DFT results

CsScVI6 (P312) by r²SCAN with spin–orbit coupling => orbital moment per V atom (M ∥ c) 0.016 Bohr magnetons, μ_orb of V (spins ∥ [1 −1 0]) 0.014 Bohr magnetons
PdTi4S8 (R-3m, #166) by r²SCAN => Drude plasma energy ħΩ_p 1.76 eV, √⟨v_F²⟩ 2.41 ×10⁵ m/s, ρ0λ product 41.8 ×10⁻¹⁶ Ω m², ωp,min 1.42 eV, Drude plasma energy (maximum over directions) 1.90 eV, ρ0λ along the best axis 35.0 ×10⁻¹⁶ Ω m²
ScMnCu4 (F-43m, #216) by r²SCAN with spin–orbit coupling => orbital moment of Mn for a-axis magnetisation 0.003 Bohr magnetons, orbital moment of Cu for a-axis magnetisation 0.005 Bohr magnetons
RbK2GaI4 (P2/m, #10) by r²SCAN+rVV10 => E_above_hull 72 meV/atom, cohesive energy Ec 2.76 eV atom⁻¹, ρ_calc 3.62 g/cm3, SOC-corrected formation energy -1.306 eV atom⁻¹
Gd2Ni2O7 (110) (Fd-3m, #227) by r²SCAN (remark: may be polar) => surface energy per unit area 1.3 J/m2
Pm-3n Nb3Pt(111) on P63mc Ru7B3(0001) by r²SCAN+rVV10 => W_sep 6.09 J/m2, shortest interatomic distance across the interface 2.50 Å, contact potential difference Φ(Nb3Pt) − Φ(Ru7B3) -0.79 eV
LaHO2 (P2_1/m, #11) by TPSS => E_form -2.6 eV atom⁻¹
Ba3AsP (P21/c) by r²SCAN => bandgap (r2SCAN, SOC not included) 0.73 eV